DFT results

CoMn2Pb (space group F-43m) was studied in PET-OMat-S (machine-learned potential), where its energy of formation equals 0.40 eV/atom.
Within r2SCAN+rVV10, C3H12N12O2 (space group P-1) is found to have a mean electron mass of 10.00 m_e.
The (010) surface of Ba2MnB2O6 (space group C2/m) (8.0 Å film) was studied in r2SCAN+rVV10 (remark: not the ground state), where its net moment equals 0.45 μB/atom.
Within r2SCAN+rVV10, Ba5FSb3 (space group I4/mcm) (evaluated at temperature T = 300 K) is found to have a cubic forces at classical thermal displacements percent of harmonic of 20, a four phonon percent of heat carrying phonons scattering of 19 and a tunnelling percent of conductivity of 31.
Within r2SCAN+rVV10, CNbSe2Ta (space group P3m1) is found to have an electrons per atom (filled shells, Ta 5d) of 3.8, an electrons per atom (filled shells, Nb 4d) of 4.0, an electrons per atom (filled shells, C 2p) of 3.3, a band centre from the Fermi level (filled shells, C 2p) of -4.78 eV, an electrons per atom (filled shells, Se 4p) of 4.3 and a band centre from the Fermi level (filled shells, Se 4p) of -3.37 eV.
Y2AgP2O (space group C2/m) was studied in DFT (r2SCAN), where its electron mass (along b) equals 0.16 m_e, its electron mass (at 6° from the normal to the ab plane) equals 0.30 m_e and its electron mass (at 6° from a) equals 4.2 m_e.
Within DFT (r2SCAN), TaW4Cr (space group P4/mmm) is found to have an interband ε2 (0.5 eV) of 30, an interband ε2 (0.75 eV) of 28, an interband ε2 (1 eV) of 37, an interband ε2 (1.25 eV) of 39, an interband ε2 (1.5 eV) of 36 and an interband ε2 (2 eV) of 24.
BaCl6CrTl (space group P-31c) was studied in r2SCAN+U+rVV10, where its site moments (Cr) equals 2.75 μB.